Calculated properties

Crystal & Space group & Case & Method & Result & experimental value \\
\hline
KAlAs2O7 & P-1 & - & r2SCAN & mean Bader charge (K) 0.89 e; mean Bader charge (Al) 2.62 e; mean Bader charge (As) 2.85 e; mean Bader charge (O) -1.32 e & - \\
In₂Pt₉Ni & No. 123 & - & r2SCAN + spin-orbit coupling & orbital moments (spins along b, Ni) 0.033 μB; orbital moments (spins along c, Ni) 0.035 μB & - \\
cesium tetrafluoroarsenite & No. 4 & - & r2SCAN & static dielectric constant 6 & - \\
Zn4InGaO7 & P63/mmc & +1.2% biaxial strain in the (0001) plane & PBEsol & energy relative to the unstrained cell 2.695 meV/atom; mean in-plane stress, positive in tension 3.002 GPa & - \\
MgCa₄S₅ & No. 71 & positive charge carriers (holes) & r2SCAN + spin-orbit coupling & Seebeck coefficient at 300 K (doping 1e+18 per cm³) 527 μV/K; Seebeck coefficient at 300 K (doping 1e+19 per cm³) 333 μV/K; Seebeck coefficient at 300 K (doping 1e+20 per cm³) 164 μV/K; Seebeck coefficient at 300 K (doping 1e+21 per cm³) 57 μV/K & - \\
ZrLa₂O₅ & No. 62 & - & HSE06 & calculated least direct gap 5.21 eV; calculated band gap with spin-orbit coupling 5.20 eV & - \\
cobalt(III) fluoride & No. 15 & - & r2SCAN+U & energy above hull 0.0 meV/atom; density 4.01 g/cm³ & CoF3 (phase not stated): density = 3.88 g/cm³ (hexagonal crystals) \\
MgGeTeO6 & P-31c & at 600 K & r2SCAN & frequency below which heat is carried in 100 nm grains (50%) 113 cm-1; frequency below which heat is carried in 100 nm grains (90%) 302 cm-1 & - \\